Calculated properties

formula	space group	method	result
Cu2ZnGeSe3Te	Cm	DFT (PBEsol)	cell volume 362.1 Å³; number of atoms in the cell 16
CsGaH4	P42/nmc	r2SCAN meta-GGA	unit-cell volume (12 atoms) 241.4 Å³